{"compound": "C18H18ClN3O4", "space_group": "P1", "method": "r2SCAN+rVV10 shifted to the HSE06 gap", "zero-frequency electronic refractive index": 1.76, "ε∞": 3.10, "n(589 nm)": 1.81, "long-wavelength birefringence": 0.275, "refractive-index anisotropy at 589 nm": 0.332, "Abbe number Vd": 19}
{"compound": "Rb2MnU3O11", "space_group": "R-3c, #167", "method": "r2SCAN+U", "formation energy relative to the convex hull [meV atom⁻¹]": 0.0, "crystal density [g/cm³]": 7.24}
{"compound": "C4H8N3O4As", "space_group": "P1, #1", "system": "lattice fixed to that of C4H8N3O4P", "method": "B3PW91", "computed Eg [eV]": 5.01}
{"compound": "AsSe2", "space_group": "C2, #5", "method": "r2SCAN+rVV10", "effective electron mass at 21° to the c direction [mₑ]": 0.57, "CB effective mass me* at 21° from the a* direction [mₑ]": 0.81, "electron effective mass me* along the b direction [mₑ]": 1.3}
{"compound": "ordered Ge0.25Si0.75O2", "space_group": "P3_221, #154", "method": "r2SCAN", "slope of the VB edge energy vs. temperature at T = 300 K in a fixed cell [meV/K]": 0.48, "zero-point shift ΔE_VBM without lattice expansion [meV]": 456, "phonon-induced shift of the valence band top at T = 300 K in a fixed cell [meV]": 542}
{"compound": "platinum(II) sulfide (PtS)", "space_group": "P4_2/m, #84", "system": "interstitial H atom, optimal growth conditions for forming the defect", "method": "r2SCAN with HSE06 band edges", "ΔEf(q = +1) with the Fermi energy at the VBM [eV]": 0.05, "ΔEf(q = 0) with the Fermi energy at the VBM [eV]": 1.27}
{"compound": "zinc-blende boron arsenide", "system": "substitutional N impurity at the As site", "method": "r2SCAN with HSE06 band edges", "number of unpaired electrons (q = 0)": 0.00, "number of unpaired electrons (q = -1)": 1}
{"compound": "La8GeAs3Se4", "space_group": "R-3m, #166", "method": "r2SCAN+rVV10", "ratio of absorption cross-section to particle volume for a small sphere suspended in water at wavelengths of 400 to 700 nm [μm²/μm³]": 11, "ratio of absorption cross-section to particle volume for a small sphere suspended in water at wavelengths of 700 to 1350 nm [μm²/μm³]": 16}